Simulation summary

KAg5F6 [C2/m]; r2SCAN meta-GGA; energy above hull: 32 meV/atom; cohesive energy: 3.14 eV/atom; density: 6.29 g/cm³
AgF6NaZn2 [C2/c]; r2SCAN meta-GGA; energy above hull: 61 meV/atom; cohesive energy: 3.55 eV/atom; density: 4.74 g/cm³
Al2Ni2Se5 [P-3m1]; r2SCAN+rVV10; energy above hull: 23 meV/atom; cohesive energy: 4.11 eV/atom; density: 4.99 g/cm³
Mg2FeO4 [Cmmm]; r2SCAN+U; energy above hull: 65 meV/atom; density: 3.92 g/cm³
Cu3Fe4V6O24 [P-1]; r2SCAN+U; energy above hull: 0.0 meV/atom; density: 3.99 g/cm³; vs experiment: Cu3Fe4V6O24 (lyonsite, Pnma): density 4.215 g/cm³ (single crystal, calculated from X-ray cell)
Ce3Rb4Se8Y [R-3m]; r2SCAN+rVV10; energy above hull: 4 meV/atom; cohesive energy: 4.66 eV/atom; density: 4.78 g/cm³
CrMgO7P2 [P-1]; r2SCAN+U; energy above hull: 11 meV/atom; density: 3.42 g/cm³
InGaP2S8 [P222]; r2SCAN+rVV10; energy above hull: 80 meV/atom; cohesive energy: 3.54 eV/atom; density: 2.58 g/cm³
PdAu2F8 [P21/c]; r2SCAN meta-GGA; energy above hull: 0.0 meV/atom; cohesive energy: 2.91 eV/atom; density: 6.86 g/cm³; formation energy with spin-orbit coupling: -1.295 eV/atom
Al2CuLi3O6 [C2/m]; r2SCAN meta-GGA; energy above hull: 11 meV/atom; cohesive energy: 5.13 eV/atom; density: 3.96 g/cm³
IPaS4 [P2_1/m]; r2SCAN+rVV10; energy above hull: 15 meV/atom; cohesive energy: 4.47 eV/atom; density: 4.54 g/cm³; formation energy with spin-orbit coupling: -1.033 eV/atom
AuF6Mn [C2/c]; r2SCAN+U; energy above hull: 40 meV/atom; density: 5.63 g/cm³; formation energy with spin-orbit coupling: -1.934 eV/atom
Ho2O6Rb3Tm [C2/m]; r2SCAN meta-GGA (remark: 4f levels left out); energy above hull: 2 meV/atom; density: 7.07 g/cm³
NpO10Pu4 [I4/m]; r2SCAN meta-GGA; energy above hull: 0.0 meV/atom; cohesive energy: 6.66 eV/atom; density: 11.56 g/cm³; formation energy with spin-orbit coupling: -3.636 eV/atom
tellurium tetrachloride [C2/c]; r2SCAN+rVV10; energy above hull: 0.0 meV/atom; cohesive energy: 2.35 eV/atom; density: 3.07 g/cm³; formation energy with spin-orbit coupling: -0.793 eV/atom; vs experiment: cohesive energy 2.11 eV per atom (heats of formation), density 3.01 g/cm³ (single crystal), formation enthalpy -326.4 kJ/mol (298 K)
K2O4SnTi [Pmmn]; r2SCAN meta-GGA; energy above hull: 52 meV/atom; cohesive energy: 4.92 eV/atom; density: 3.62 g/cm³; formation energy with spin-orbit coupling: -2.293 eV/atom
RbNpS2 [R-3m]; r2SCAN+rVV10; energy above hull: 0.0 meV/atom; cohesive energy: 4.90 eV/atom; density: 5.60 g/cm³; formation energy with spin-orbit coupling: -1.875 eV/atom
Na6OSe2 [P-3m1]; r2SCAN meta-GGA; energy above hull: 47 meV/atom; cohesive energy: 2.84 eV/atom; density: 2.88 g/cm³
Co2SiZn [P4/mmm]; r2SCAN meta-GGA; energy above hull: 0.0 meV/atom; cohesive energy: 4.17 eV/atom; density: 8.05 g/cm³
P2Rb2S7Y [C2]; r2SCAN+rVV10; energy above hull: 0.0 meV/atom; cohesive energy: 4.12 eV/atom; density: 2.96 g/cm³
CdHg3S4 [Pmn2_1]; r2SCAN+rVV10; energy above hull: 36 meV/atom; cohesive energy: 2.32 eV/atom; density: 6.87 g/cm³; formation energy with spin-orbit coupling: -0.350 eV/atom
Mg14ZnMnO16 [Pmmm]; r2SCAN+U; energy above hull: 13 meV/atom; density: 3.93 g/cm³
HfMgMnS4 [Imma]; r2SCAN meta-GGA; energy above hull: 44 meV/atom; cohesive energy: 4.83 eV/atom; density: 4.29 g/cm³; formation energy with spin-orbit coupling: -1.527 eV/atom
tristrontium tungstate [R-3]; r2SCAN meta-GGA; energy above hull: 22 meV/atom; cohesive energy: 6.01 eV/atom; density: 5.63 g/cm³; formation energy with spin-orbit coupling: -2.966 eV/atom